DFT results

r2SCAN+rVV10 gives NbTe₂Br₂ (2L) a normal stiffness per unit area of 38.2 GPa/nm, an in-plane interlayer spring constant per unit area (k_∥) of 10.7 GPa/nm and a z_min(upper-layer nuclei) − z_max(lower-layer nuclei) of 2.327 Å.